- ordered ZrAs<sub>0.5</sub>P<sub>0.5</sub> in R3m, no. 160: DFT-r2SCAN mean atomic volume 19.5 Å^3/atom
- ReNiSn in F-43m: DFT-r2SCAN mean atomic volume 17.2 Å^3/atom
- Ag<sub>2</sub>Li<sub>2</sub>TiS<sub>4</sub> in I-42m, no. 121: DFT-PBEsol mean atomic volume 20.3 Å^3/atom
- ordered Ta<sub>1.5</sub>Nb<sub>0.5</sub>Si in Fmm2, no. 42: DFT-r2SCAN mean atomic volume 16.1 Å^3/atom
- ordered Sn<sub>0.25</sub>Ge<sub>0.75</sub> in R-3m, no. 166, +3% axial strain in the [11-20] direction: HSE12 mean atomic volume 26.1 Å^3/atom
- Ti<sub>3</sub>ON<sub>3</sub> in I-43m, no. 217: DFT-r2SCAN mean atomic volume 10.7 Å^3/atom
- Pd<sub>2</sub>Tl in Pnma, no. 62: DFT-r2SCAN mean atomic volume 17.4 Å^3/atom
- YScInAl in P4mm, no. 99: DFT-r2SCAN mean atomic volume 22.8 Å^3/atom
- ordered Ta<sub>0.5</sub>Nb<sub>0.5</sub>WCo<sub>4</sub> in P3m1, no. 156, -1.5% axial strain in the [1-100] direction: DFT-HSE06 mean atomic volume 11.9 Å^3/atom
- YTc<sub>2</sub>Ge<sub>2</sub> in I4/mmm, no. 139: DFT-r2SCAN mean atomic volume 18.1 Å^3/atom
- CsAgIn<sub>2</sub>Te<sub>4</sub> in C2/c, no. 15: r2SCAN+rVV10 mean atomic volume 38.2 Å^3/atom
- Zr<sub>2</sub>GeN in P6<sub>3</sub>/mmc, no. 194: MS-PBEl mean atomic volume 15.9 Å^3/atom